DFT results

r2SCAN+U predicts that tetragonal O4 Pa1 U1 (I4_1/amd) has a U 5f electron count per atom (filled states) of 3.0, a uranium 5f band centre (filled states only, valence band top at zero) of -0.77 eV, an O 2p electron count per atom (filled states) of 4.6 and an oxygen 2p band centre (filled states only, valence band top at zero) of -5.44 eV.
r2SCAN predicts that hexagonal C2 Ga1 Zr3 (P6_3/mmc) (remark: metallic, and in good metals electrons carry most of the heat) has a K/G of 1.38, a longitudinal acoustic velocity of 6.87 km s⁻¹, a v_t of 4.17 km s⁻¹, a mean sound speed of 4.60 km s⁻¹, a Debye temperature (Θ_D) of 547 K and a glass limit of κ_lat of 1.3 W m-1 K-1.
r2SCAN gives trigonal F6 Nb1 Rb2(10-10) surface (P-3m1) (RbF termination above 2 F, from the bulk band edges) a surface electron affinity (EA) of 1.5 eV.
HSE06 predicts that NaGaOSe (Pmc21) has a theoretical band-gap energy of 3.3 eV.
HSE06 gives orthorhombic Co1 K2 Pd2 S4 (Fmmm) (magnetic moments reversed on every other (010) plane) a theoretical band-gap energy of 2.0 eV.
r2SCAN+U gives Ni2FeNbO6 (R3) (at 300 K) a cubic anharmonic force as a percentage of the harmonic force at classical thermal displacements of 16, a 4ph percentage of the scattering rate of heat-carrying modes of 4 and a percent of lattice heat conduction due to interband phonon tunneling of 4.
r2SCAN+SOC predicts that rhombohedral ordered Cd0.75Hg0.25Te (R3m) (pressurized to 1 GPa) has a theoretical E_g^dir of 0.336 eV. Experiment gives Cd0.75Hg0.25Te (alloy, F-43m) an optical gap of 1.15 eV (film, electrodeposited as x = 0.72, annealed at 300 C with Hg loss, optical absorption).
DD-RSH-CAM gives interstitial Cr in cubic Sc2O3 (Ia-3) (remark: further charges may be stable) a mean energy of the phonons coupled to hole capture by a centre of charge +2 of 71 meV.
r2SCAN with HSE06 band edges predicts that the ZrC/H-terminated diamond (110) interface (remark: this method failed its lab check) has an n-type SBH of 4.88 eV and a p-type SBH of 0.42 eV.
PBE0 gives monoclinic Mn1 Ni1 O7 V2 (C2) ([001] axis strained uniaxially by -4.5%) (remark: not the ground state) a theoretical band-gap energy of 3.0 eV.
HSE06 gives RbZnAlAs2 (Cmme) a theoretical E_g (direct) of 1.59 eV and a theoretical band gap with SOC of 1.56 eV.
HSE06 predicts that MgCr2SnSe6 (R3) has a theoretical band-gap energy of 0.9 eV.
r2SCAN gives cubic Ga6 Pd7 Zr4 (Im-3m) a colour parameter L* of 74, a CIELAB red-green coordinate a* of -1, a CIELAB b* of 0.00 and a C* value in CIELAB color space of 1.
r2SCAN+rVV10 predicts that I4/mmm TaNi2 (001) on top of C2/m Nb6C5 (021) has a work of separation per unit area of 4.04 J/m^2, a minimum interfacial distance of 1.89 Å and a ΔΦ (TaNi2 relative to Nb6C5) of 1.78 eV.
HSE06 gives β-ZrF4 a clamped-ion dielectric permittivity ε(∞) of 2.57, a n of 1.60, a linear birefringence of 0.050, an electronic zero-frequency reflectivity R(0) of 0.054 and a clamped-ion polarisability of 5.03 Å³ per formula unit. In the lab, ZrF4 (C2/c) shows a refractive index of 1.59 (monoclinic, at 589 nm).
r2SCAN+U+rVV10 gives RbNaCoI4 (P21/m) an average volume per atom of 39 Å³/atom.
GW (G₀W₀@r2SCAN) gives MgZnSn2As4 (I-4) a theoretical E_g (direct) of 1.04 eV, a Z factor at the valence band edge of 0.74, a quasiparticle residue at the bottom of the conduction band of 0.76, a theoretical band gap with SOC of 0.95 eV and a theoretical minimum direct band gap with spin-orbit coupling of 0.95 eV.
PET-OMat-S (machine-learned potential) predicts that monoclinic Al1 In3 N3 Sb1 (Cm) has a heat of formation of 0.0 eV per atom.
r2SCAN predicts that hexagonal Cu6 Ga1 Mn1 (P-6m2) has a Ga quadrupolar coupling constant C_Q (absolute value) of 1.20 MHz and a highest-frequency Ga NQR line of 0.604 MHz.
r2SCAN predicts that trigonal C1 V1 W1 (P3m1) has a plasma energy of 5.51 eV, an rms electron group velocity at E_F of 5.47 ×10⁵ m/s, an electrical resistivity times electron MFP of 9.19 ×10⁻¹⁶ Ω m², a smallest intraband plasma frequency of 5.22 eV, a Drude plasma energy (maximum over directions) of 6.05 eV and a ρ × λ (best axis) of 7.85 ×10⁻¹⁶ Ω m².
r2SCAN predicts that cubic Co1 Ru1 Sn1 Ti1 (F-43m) has an ε_2 at 3 eV excluding the intraband (Drude) term of 27 and an ε_2 at 5 eV excluding the intraband (Drude) term of 11.
B3LYP predicts that monoclinic Cu3 K1 S2 (C2/m) (remark: it relaxed far from the starting structure) has a heat of formation of -0.6 eV per atom.
r2SCAN+rVV10 gives triclinic Cl2 I1 In1 (P-1) a mean Bader charge on indium atoms of 1.56 e, a mean Bader charge on iodine atoms of -0.35 e and a mean Bader charge on chlorine atoms of -0.61 e.
HSE06+SOC predicts that electrons in TlHgAsS3 (Cmce) has a (S²σ/τ)_max at T = 300 K subject to abs(S) ≥ 100 μV/K of 3.9 ×10¹⁰ W/(m K² s).